DFT results

- Ti₂GeN [P6₃/mmc]: r²SCAN energy below which phonons contribute half of the electrical resistivity at 77 K 14 meV
- LaAuGe [P6₃mc]: r²SCAN energy below which phonons contribute half of the electrical resistivity at 77 K 11 meV
- NaCl-type InTe: PBEsol + spin-orbit coupling energy below which phonons contribute half of the electrical resistivity at 77 K 8.7 meV